Simulation summary

crystal  space group  theory  C_abs/V of a small sphere in water (400–700 nm) [μm²/μm³]  C_abs/V of a small sphere in water (700–1350 nm) [μm²/μm³]
VMoRu  P4/nmm  r²SCAN  7.4  2.3
V2Pt  Fmmm  r²SCAN  8.5  3.6
YZrRh  Pnma  r²SCAN  14  6.5
MgAu8Zn2  C2/m  r²SCAN  23  2.0